DFT results

Task: estimate the HSE06 result for tetragonal Sr2AuSb (space group P4/mmm) (remark: doubtful: it includes the strain energy of another functional's geometry).
Answer: E − E(Fm-3m) 83.04 meV per atom